Compound & Space group & Case & Theory & Remark & Result \\
\hline
BaCuO7V2 & Pnma & (100) surface plane, Ba termination above 2 O & r²SCAN & - & filled surface states above valence top 0.11 eV; tensile surface stress averaged over directions 0.0 N/m \\
bismuth oxyselenide & I4/mmm & under 10 GPa pressure & HSE06 & - & theoretical smallest direct gap 2.255 eV \\
Ca5FSb3 & I4/mcm & hole transport & HSE06+SOC & - & highest power factor over relaxation time (with a coefficient of at least 100 microvolt per K, 300 K) 2.7 ×10¹⁰ W/(m K² s); highest power factor over relaxation time (with a coefficient of at least 100 microvolt per K, 600 K) 8.9 ×10¹⁰ W/(m K² s); highest power factor over relaxation time (with a coefficient of at least 100 microvolt per K, 900 K) 19 ×10¹⁰ W/(m K² s) \\
Cu6Mn5O4Ti13 & R-3m & - & r²SCAN & - & formation energy -0.93 eV per atom \\
InPbTe & R-3m & - & optB86b-vdW & - & density 6.53 g/cm³; energy above competing phases 247 meV/atom; states at Fermi level 0.20 per eV per atom \\
tetragonal zinc tin phosphide (110) deposited on cubic cadmium sulfide (110) & - & - & r2SCAN+rVV10 & not checked against measurements & valence offset (film less substrate) 0.91 eV; conduction offset (film less substrate) 0.68 eV \\
Ag3CsLa2Te5 & Cmcm & - & r2SCAN+rVV10 & - & formation energy -1.13 eV per atom \\
a-O-Nb (28.6 at.% Nb, balance O) & - & Li interstitial defect & HSE06 & this method failed its lab check; a learned potential made the glass; the carrier often lies away from the defect & standard deviation over sites of the transition level above valence band (+1/0) 0.15 eV \\